DFT results

Calculations on ZnNi₂V₂O₈ in Cmce with DD-r2SCANH (remark: another spin order may be lower) yield a total spin moment of 4.00 μB per formula unit. With r2SCAN+U, we obtain for Mn₃Al₂Ge₃O₁₂ garnet (remark: the magnetic order is undecided) a magnetic moment of 0.00 μB/formula unit.